DFT results

r2SCAN gives orthorhombic BeMgO4Si (Pnma, orthorhombic) (remark: without LO-TO splitting) a maximum zone-center phonon frequency (no LO-TO splitting) of 1028 cm^-1.
PBEsol gives RbSbO2 (C2/c) (remark: without LO-TO splitting) a maximum zone-center phonon frequency (no LO-TO splitting) of 594 cm^-1.